Computed values

crystal	symmetry	case	theory	remark	result
TiS	P63/mmc	-	r2SCAN	-	Debye temperature (elastic) 605.1 K
TaRuPd2	I4/mmm	(112) surface	r2SCAN	-	surface energy 2.10 J m-2
BaCu4F12	Im-3m	-	r2SCAN	-	Im ε_inter at ħω = 3 eV 2.8; Im ε_inter at ħω = 5 eV 0.14
Zn5SbO7F	P213	-	HSE06	-	E_f -1.62 eV per atom
BaRhBN	P4/nmm	-	r2SCAN	-	2p orbital population per N atom (occupied states) 4.3; N 2p-band center vs. EF (occupied states) -2.57 eV
Ca5Au3	I4/mcm	(110) surface, ending in half a plane of Au over 2 Ca and, on the other side, ending in half a plane of Au over Ca4Au2	r2SCAN	-	mean E_surf 0.77 J m-2; mean surface stress (fxx + fyy)/2 (tension positive) 0.3 N/m
LaZn11Ga	C2/m	-	r2SCAN	-	color coordinate L* 89; CIELAB a* -1; CIE b* 1; CIELAB chroma C* 2
HfVAl6	P4/mmm	-	r2SCAN	-	Im ε_inter at ħω = 3 eV 24; Im ε_inter at ħω = 5 eV 14
ordered Ga0.75Al0.25Se	P3m1	-	r2SCAN	-	net magnetization 0.00 μ_B/atom
Sn2Ge2O7	P-1	-	r2SCAN	-	average volume per atom 13.6 A^3/atom
Cu8Sb	I4/mmm	-	r2SCAN	-	real part of the relative permittivity at 633 nm -13; imaginary part of the dielectric function at 633 nm 10
CoZnGa	Pmmm	-	PBEsol+DMFT at 600 K with a fixed double counting	-	magnetic-ion share of the DMFT DOS at the gap edge where that share is smaller (0 if gapless or if a wide band sets the gap) 0.00 %
FeSeS	P2/m	-	HSE06	-	calculated energy gap 1.45 eV
HgRhPuO6	P-31c	-	r2SCAN	-	5f orbital population per Pu atom (occupied states) 4.8; centroid of the occupied Pu 5f PDOS (E_VBM = 0) -2.61 eV; 2p orbital population per O atom (occupied states) 4.6; centroid of the occupied O 2p PDOS (E_VBM = 0) -3.82 eV
FeZr6Cl14	Cmce	-	r2SCAN+rVV10	-	√⟨u_a²⟩ of Cl at 298 K 0.133 angstrom; square root of the b-axis mean-square displacement of Cl at 298 K 0.131 angstrom; rms displacement of Cl along c at 298 K 0.135 angstrom
Ba3Sn2	P4/mbm	-	HSE06	-	calculated energy gap 0.00 eV
C12H10CdN2O8	P2/c	cadmium vacancy (V(Cd)), in equilibrium with the phases into which the crystal would decompose	r2SCAN+rVV10 with HSE06 band edges	further charges may be stable	formation energy E_f of the defect with charge -2 for a Fermi level at the top of the valence band 8.42 eV
BaAuSe3	P21/m	-	HSE06 + spin-orbit coupling	-	Seebeck coefficient S of the undoped material at 300 K -2 uV/K; Seebeck coefficient S of the undoped material at 600 K -1 uV/K; Seebeck coefficient S of the undoped material at 900 K -1 uV/K
fibrous red P	P-1	C on P's site, site 2i at 0.04 0.1 0.35	r2SCAN+rVV10 with HSE06 band edges	-	spectral width of the emission at T = 300 K (e⁻ capture, initial q = 0) 0.32 eV
ordered In3.75Ga0.25Bi	P4/mmm	-	r2SCAN+rVV10	-	mean interband ε″ (800–2500 nm) 79
Ni8Al	I4/mmm	-	r2SCAN	-	net magnetization 0.49 T; DOS spin polarization at EF -58 %
Cu3Ni	Fm-3m	on the lattice of Cu3Al	N12-SX	-	density of states N(E) averaged over approximately EF ± 0.2 eV 0.293 states/eV per atom; highest spin magnetic moment among all atomic sites 0.001 Bohr magnetons
SrMgAg	Pnma	-	r2SCAN	-	strontium 4d density of states at the Fermi energy per eV per strontium atom 0.80; silver 4d density of states at the Fermi energy per eV per silver atom 0.027
K2CoCr4O14·2H2O	P-1	-	r2SCAN+U	-	average volume per atom 13.4 A^3/atom